Task: estimate the DFT-PBE result for CeB3C (P4/mbm).
Answer: total magnetic moment 0.00 μB per formula unit

Task: estimate the r2SCAN+rVV10 result for defect chalcopyrite HgGa2Se4 (I-4).
Answer: total magnetic moment 0.00 μB per formula unit

Q: What does DFT (r2SCAN) give for the barium nickel oxide Ba3NiO4 (R3c) (remark: the magnetic order is undecided)?
A: The total magnetic moment is 2.0 μB per formula unit.

Q: What does r2SCAN+rVV10 give for Cs2Th2Se5 (Cmc21)?
A: The total magnetic moment is 0.00 μB per formula unit.

Task: estimate the PBE+U result for the manganese iron tantalum oxide MnFeTa2O8 (Cm) (remark: another spin order may be lower).
Answer: total magnetic moment 1.00 μB per formula unit

Task: estimate the DFT-PBEsol result for MnCoPd3Ni3 intermetallic (Pmm2) (remark: another spin order may be lower).
Answer: total magnetic moment 8.82 μB per formula unit

Q: What does optB86b-vdW give for the niobium selenide Nb3Se2 (I4/mmm)?
A: The total magnetic moment is 0.00 μB per formula unit.

Q: What does DFT (r2SCAN) give for the zirconium tungsten molybdenum oxide ZrWMoO7 (P-1)?
A: The total magnetic moment is 0.00 μB per formula unit.

Task: estimate the r2SCAN+U+rVV10 result for Tl2VBr4Cl2 (C2/m).
Answer: total magnetic moment 0.00 μB per formula unit

Task: estimate the DFT (r2SCAN) result for Co2GeAs (P2_1/c).
Answer: total magnetic moment 0.00 μB per formula unit

Task: estimate the optB86b-vdW result for CsLiO (Pnma).
Answer: total magnetic moment 0.00 μB per formula unit

Q: What does DFT (r2SCAN) give for AgCd intermetallic (Pmma)?
A: The total magnetic moment is 0.00 μB per formula unit.